Computed values

r²SCAN run on orthorhombic RuAsP (space group Pmn2₁, orthorhombic), 99Ru Mössbauer spectroscopy finished: isomer shift against Ru metal (Ru) = -0.32 mm/s, quadrupole coupling (Ru) = 1.21 mm/s, field gradient Vzz (Ru) = 15.7 ×10²¹ V/m², field gradient's asymmetry (Ru) = 0.87
r²SCAN+rVV10 run on rhombohedral SrAlI (strontium aluminum iodide) (space group R3m, rhombohedral) finished: formation energy = -1.1 eV per atom
a dielectric-dependent hybrid with spin–orbit coupling run on BaZrO3/Sr0.5Pb0.5ZrO3 on BaZr0.25Hf0.75O3(001) finished: hole barrier from the first layer into the second = -0.974 eV, calculated first layer's gap = 5.208 eV, calculated second layer's gap = 4.475 eV
r²SCAN with spin–orbit coupling run on Ba2YCu5S6 (space group C2/m) (remark: The undoped crystal's own electrons and holes change the coefficient by 10 μV/K or more up to 10¹⁸ per cm³ at 900 K, and the second set's often at heavier doping and lower temperature too. Those values hang on the gap, and on giving electrons and holes the same relaxation time. r2SCAN usually makes a gap too narrow. HSE06 gives these bands a gap of 1.83 eV) finished: undoped Seebeck coefficient (600 K) = -317 μV/K, undoped Seebeck coefficient (900 K) = -306 μV/K
r²SCAN with HSE06 band edges run on monoclinic Ca₃Si₈P₁₄ (space group P2₁/c, monoclinic), S(P) defect, 4e site at (0.41, 0.1, 0.29), most favorable growth conditions for the defect (remark: further charges may be stable) finished: formation energy with Fermi level in mid gap = 1.79 eV
r²SCAN+rVV10 run on amorphous Hf52Zr31Si17 oxide (remark: a learned potential made the glass; this method failed its lab check; its conductivities tend to be low) finished: Allen-Feldman thermal conductivity (100 K) = 0.392 W/(m K), Allen-Feldman thermal conductivity (150 K) = 0.545 W/(m K), Allen-Feldman thermal conductivity (200 K) = 0.658 W/(m K), Allen-Feldman thermal conductivity (250 K) = 0.739 W/(m K), Allen-Feldman thermal conductivity (400 K) = 0.873 W/(m K), Allen-Feldman thermal conductivity (500 K) = 0.915 W/(m K)
SevenNet-l3i5 (machine-learned potential) run on Ca4RhSn3 (space group Pmm2) finished: lowest optical phonon at the zone centre (negative if imaginary) = 32.49 cm⁻¹
r²SCAN+rVV10 run on tetragonal HgMnAl₄Se₈ (mercury manganese aluminum selenide) (space group P4̄, tetragonal) finished: mean Bader charge (Hg) = 0.43 e, mean Bader charge (Mn) = 1.14 e, mean Bader charge (Al) = 2.22 e, mean Bader charge (Se) = -1.31 e
SevenNet-0 (machine-learned potential) run on orthorhombic La₂ScIr₄Sb₃ (lanthanum scandium iridium antimonide) (space group C222, orthorhombic), Ag(Ir) defect (site 1 of 3), substitution level 1/12 finished: substitution energy = 0.7 eV
r²SCAN with HSE06 band edges run on cubic Nb₃Sb₂Te₅ (space group I4̄3m, cubic), V(Nb) defect, at the defect's most favorable μ limit (remark: further charges may be stable) finished: formation energy with Fermi level in mid gap = 2.75 eV
r²SCAN+rVV10 with HSE06 band edges run on monoclinic NbSb₂ (001)/SiC (111)B (F4̄3m) interface, lattice match 2 (remark: this method failed a lab check: a barrier's change between two metals on one substrate) finished: electron barrier = 0.586 eV, hole barrier = 1.64 eV
r²SCAN run on tetragonal Cd₂SnGeP₄ (space group I4̄, tetragonal) finished: rms displacement along one axis at 0 K (Cd) = 0.045 Å, rms displacement along one axis at 0 K (Sn) = 0.038 Å, rms displacement along one axis at 0 K (Ge) = 0.041 Å, rms displacement along one axis at 0 K (P) = 0.049 Å